Q: What does r²SCAN+rVV10 give for a (100) slab of rubidium hexaiodopalladate in Fm-3m (terminated by half a layer of Rb over I)?
A: The work function Φ is 4.83 eV.

Q: What does DFT-PBEsol give for a (10-10) slab of Sc3Cu3SiGe2 in P-62m (16.7 Å thick film)?
A: The work function Φ is 3.24 eV.

Task: estimate the DFT (r2SCAN) result for a (100) slab of ZrSbSe in Immm (3.8 Å thick film).
Answer: work function Φ 3.92 eV

Q: What does r²SCAN+rVV10 give for a (211) slab of NiPtAl2 in Fm-3m (spin-restricted)?
A: The work function Φ is 4.65 eV.

Task: estimate the DFT (r2SCAN) result for a (010) slab of La6PtAg5 in Cmmm (terminated by Ag over Ag and 2 La).
Answer: work function Φ 2.86 eV

Task: estimate the DFT (r2SCAN) result for a (20-1) slab of Hf3TiN in C2/m.
Answer: work function Φ 3.14 eV

Q: What does DFT (r2SCAN) give for the (0001) surface of Zr6CO in R32 (ending in O over 3 Zr)?
A: The work function Φ is 3.94 eV.

Task: estimate the LDA+U result for a thin film exposing the (10-10) face of Sr3PdSn3Bi2 (≈14-Å-thick layer, indices in the ordered crystal's lattice basis) (remark: doubtful).
Answer: work function Φ 3.23 eV

Q: What does DFT (r2SCAN) give for the (110) surface of Gd2Ir3Al9 in Cmcm (ending in Al over GdIr2Al5)?
A: The work function Φ is 4.39 eV.

Q: What does DFT (r2SCAN) give for a (001) slab of LaNiPN in P4/nmm (terminated by N over La)?
A: The work function Φ is 2.00 eV.

Q: What does r²SCAN+SOC give for the (100) surface of BaCu2Si in Pmmn (4.2 Å film)?
A: The work function Φ is 2.93 eV.

Task: estimate the DFT (r2SCAN) result for Sb substituting for Se in a sheet of ZrSn2Se6 (1 in 24) (remark: doubtful).
Answer: work function Φ 5.49 eV